First-principles data

| Compound | Space group | Theory | Result |
|---|---|---|---|
| MgWMn2B4 | Pmmm | SevenNet-l3i5 (machine-learned potential) | unit cell volume 77.73 Å³; number of atoms in the cell 8 |
| C2H12Ga2N2 | P21/c | HSE06+D3 | unit cell volume (Z = 2) 348.0 Å³ |